We ran r²SCAN on O migration by the interstitial mechanism in Si (diamond-cubic, charge 0) (remark: At the highest saddle the closed shell isn't the lowest electronic state) and found that its activation energy for 3D migration is 2.62 eV.